When hexagonal zirconium diselenide [No. 187] is calculated with r2SCAN+rVV10, the ΔE(VB1–VB2) is 0.00 eV.